With DFT-r2SCAN, we obtain for RuTiO4 (Cmmm) an interband transition threshold of 0.41 eV, an absorptance averaged over the solar spectrum in the opaque limit of 68 %, a luminous transmittance T_lum for a 10 nm thin film of 69 %, a hyperbolic bandwidth of 0.00 eV and an average imaginary part of the interband relative permittivity (800–2500 nm) of 4.3.